First-principles data

crystal & symmetry & functional & result \\
\hline
Ba3Al3CdAu4 & Cm & PET-MAD-S 1.6 (machine-learned potential) & conventional cell volume 555.3 Å³; number of atoms in the cell 22 \\
ordered Cu2Si0.5Ge0.5O4 & I-4m2 & vdW-DF-cx & unit cell volume 294.3 Å³; number of atoms in the cell 28; volume per atom 10.51 Å³ \\
NaBiTi2O6 & C2/m & GGA-PBE & unit cell volume 315.2 Å³; number of formula units Z 2 \\
MgZnSSe & P3m1 & GGA-PBEsol & unit cell volume 89.88 Å³; number of formula units Z 1 \\
Ba2In3Al5 & P-4m2 & r2SCAN meta-GGA & volume of the unit cell (10 atoms) 259.6 Å³ \\
SiS & Cmc2_1 & DFT-LDA & volume of the conventional unit cell (8 atoms) 166.1 Å³; volume per atom 20.76 Å³ \\
Cd4ZnS4Se & R3m & GGA-PBEsol & cell volume (hexagonal axes) 726.5 Å³; number of atoms in the cell 30 \\
Hf2Nb3Ag & P4/mmm & r2SCAN meta-GGA & volume of the unit cell (Z = 1) 115.3 Å³ \\
Sr3Pd4Ge4 & Immm & r2SCAN meta-GGA & unit cell volume 484.9 Å³; number of formula units Z 2 \\
BaRh2Si9 & C2/c & r2SCAN meta-GGA & conventional cell volume 832.3 Å³; number of formula units Z 4; volume per atom 17.34 Å³ \\
Tl2PbTcCl8 & P-1 & r2SCAN+rVV10 & cell volume V 335.4 Å³; number of formula units Z 1 \\
SrCa & R-3m & SOGGA11 & unit cell volume (hexagonal axes) 349.2 Å³; number of formula units Z 3 \\
Cu2TaO4 & Pnma & r2SCAN+rVV10 & unit cell volume 306.3 Å³; number of formula units Z 4 \\
GeSe & Pm-3m & HSE06 hybrid DFT & conventional cell volume (2 atoms) 40.48 Å³; volume per atom 20.24 Å³ \\
Na2KAlF6 & Fm-3m & SevenNet-l3i5 (machine-learned potential) & cell volume (Z = 4) 625.8 Å³; volume per atom 15.64 Å³ \\
Ti2GeSi & Amm2 & PET-OMat-S (machine-learned potential) & volume of the conventional unit cell 140.7 Å³; number of formula units Z 2; volume per atom 17.59 Å³ \\
AuI & P4_2/ncm & HSE06 hybrid DFT & cell volume (Z = 4) 323.3 Å³ \\
CuPSe2 & R3m & SevenNet-0 (machine-learned potential) & volume of the unit cell (hexagonal axes, 12 atoms) 273.6 Å³ \\
Ti4PAsBi2 & P2/m & HSE06 hybrid DFT & volume of the conventional unit cell 154.0 Å³; number of atoms in the cell 8 \\
Rh3Pb2S2 & R-3m & GGA-PBEsol & cell volume (hexagonal axes) 389.7 Å³; number of atoms in the cell 21 \\
KBe2BO3F2 & R32 & SevenNet-l3i5 (machine-learned potential) & cell volume V (hexagonal axes) 335.7 Å³; number of atoms in the cell 27; volume per atom 12.43 Å³ \\
AgCo8S8 & Fm-3m & r2SCAN meta-GGA & unit cell volume 1053 Å³; number of formula units Z 4 \\
InAlAsSb & P3m1 & r2SCAN meta-GGA & conventional cell volume 115.5 Å³; number of formula units Z 1 \\
MgAuSn & P6_3mc & GGA-PBE & conventional cell volume (Z = 2) 137.9 Å³ \\